r²SCAN gives non-crystalline Ni₆₆Hf₂₈Si₆ (remark: a learned potential made the glass; this method failed its lab check) a total thermal conductivity (600 K) of 9.72 W/(m K).
r²SCAN gives non-crystalline Nb₇₀Si₃₀ (remark: a learned potential made the glass; this method failed its lab check) a total thermal conductivity (600 K) of 9.41 W/(m K).
r²SCAN predicts that non-crystalline Ni₆₁Si₂₃Mg₁₆ (remark: a learned potential made the glass; this method failed its lab check) has a total thermal conductivity (600 K) of 12.2 W/(m K).
r²SCAN gives non-crystalline Mo₅₇W₄₃ (remark: a learned potential made the glass; some cells are partly ordered; this method failed its lab check) a total thermal conductivity (600 K) of 13.8 W/(m K).
r²SCAN predicts that non-crystalline W₇₀Si₁₉Ti₁₁ (remark: a learned potential made the glass; some cells are partly ordered; this method failed its lab check) has a total thermal conductivity (600 K) of 9.09 W/(m K).
r²SCAN gives non-crystalline Zr₇₈Si₂₂ (remark: a learned potential made the glass; this method failed its lab check) a total thermal conductivity (600 K) of 8.93 W/(m K).
r²SCAN gives non-crystalline W₅₇Ti₃₅Zn₈ (remark: a learned potential made the glass; some cells are partly ordered; this method failed its lab check) a total thermal conductivity (600 K) of 9.93 W/(m K).
r²SCAN predicts that non-crystalline La₂₀W₈₀ (remark: a learned potential made the glass; the alloy has partly unmixed; this method failed its lab check) has a total thermal conductivity (100 K) of 1.95 W/(m K), a total thermal conductivity (150 K) of 2.80 W/(m K), a total thermal conductivity (200 K) of 3.65 W/(m K), a total thermal conductivity (250 K) of 4.48 W/(m K), a total thermal conductivity (400 K) of 6.97 W/(m K) and a total thermal conductivity (500 K) of 8.64 W/(m K).
r²SCAN gives non-crystalline Ge₃₀Mo₇₀ (remark: a learned potential made the glass; some cells are partly ordered; this method failed its lab check) a total thermal conductivity (100 K) of 2.15 W/(m K), a total thermal conductivity (150 K) of 3.04 W/(m K), a total thermal conductivity (200 K) of 3.87 W/(m K), a total thermal conductivity (250 K) of 4.67 W/(m K), a total thermal conductivity (400 K) of 7.04 W/(m K) and a total thermal conductivity (500 K) of 8.67 W/(m K).